DFT results

## rhombohedral germanium telluride
PBEsol results
unit cell volume (hexagonal axes): 157.4 Å³
number of atoms in the cell: 6

## boron nitride (BN) (P6̄m2, no. 187)
rev-vdW-DF2 results
volume of the conventional unit cell: 35.63 Å³
number of formula units Z: 2

## K₂RuI₆ (Fm3̄m, no. 225)
r2SCAN results
unit cell volume: 1410 Å³
number of formula units Z: 4

## LuSc₃In₂F₁₄ (Imm2, no. 44)
r2SCAN results
unit-cell volume: 595.2 Å³
number of atoms in the cell: 40
volume per atom: 14.88 Å³

## CuPt (P4/mmm, no. 123)
RPBE results
conventional cell volume: 28.56 Å³
number of atoms in the cell: 2
volume per atom: 14.28 Å³

## Cu₃Y₂AlO₆ (C2/m, no. 12)
PBEsol results
unit-cell volume (Z = 2): 317.0 Å³

## Ba₄GdPt₃O₁₂ (C2/m, no. 12)
r2SCAN results
conventional cell volume (40 atoms): 610.4 Å³

## Al₃BP₄ (P4̄3m, no. 215)
PBE results
volume of the conventional unit cell (Z = 1): 146.8 Å³

## cesium thorate (Cs₂ThO₃) (Cmc2₁, no. 36)
r2SCAN+rVV10 results
volume of the unit cell: 589.7 Å³
number of formula units Z: 4

## stannite Cu₂HgSnS₄
r2SCAN results
cell volume V (16 atoms): 341.3 Å³
volume per atom: 21.33 Å³

## rubidium tetraperoxoniobate (Rb₃Nb(O₂)₄) (I4̄2m, no. 121)
r2SCAN results
unit cell volume (24 atoms): 401.5 Å³

## Zn₃RuO₄ (I4/mmm, no. 139)
r2SCAN results
unit cell volume (Z = 2): 158.7 Å³
volume per atom: 9.920 Å³